First-principles data

crystal; symmetry; theory; remark; result
AlGaZnSe4; I-4; DFT (r2SCAN); signs depend on the cell's orientation; "second-harmonic coefficient (d14) 24.1 pm/V; second-harmonic coefficient (d31) -3.21 pm/V"
C10H17Br2N3; P21; r2SCAN+rVV10; -; "electrons per atom (filled shells, C 2p) 2.8; band centre from the valence band top (filled shells, C 2p) -5.33 eV; electrons per atom (filled shells, H 1s) 0.6; band centre from the valence band top (filled shells, H 1s) -5.99 eV; electrons per atom (filled shells, N 2p) 3.6; band centre from the valence band top (filled shells, N 2p) -6.56 eV"